Computed values

We ran r2SCAN+D3(BJ)-ATM+SOC on Sn<sub>4</sub>S<sub>5</sub>Se<sub>3</sub> [No. 6] and found that its cell volume V is 294.5 Å³ and its number of formula units Z is 1.
When LiNi16Ge15 [Pm] is calculated with r2SCAN, the cell volume V (Z = 1) is 423.4 Å³.
We ran PBEsol on CsK<sub>3</sub>BeBi<sub>2</sub> [No. 160] and found that its cell volume V (hexagonal axes) is 912.6 Å³ and its number of formula units Z is 3.
When InGa2SbAs2 [C2] is calculated with PET-OMAD-S+D3(BJ) (machine-learned potential), the cell volume V is 306.1 Å³ and the number of atoms in the cell is 12.
We ran r2SCAN+U on Yb<sub>6</sub>NpO<sub>12</sub> [No. 148] and found that its cell volume V (hexagonal axes, Z = 3) is 761.5 Å³.
When Sc<sub>3</sub>Al<sub>5</sub>O<sub>12</sub> [No. 148] is calculated with r2SCAN, the cell volume V (hexagonal axes) is 1158 Å³ and the number of atoms in the cell is 120.
When SrCaMgSe3 [C2/c] is calculated with PET-OMat-S (machine-learned potential), the cell volume V (Z = 4) is 631.2 Å³.
We ran SevenNet-l3i5 (machine-learned potential) on Mn<sub>3</sub>Ga<sub>5</sub> [No. 47] and found that its cell volume V is 113.3 Å³, its number of formula units Z is 1 and its volume per atom is 14.16 Å³.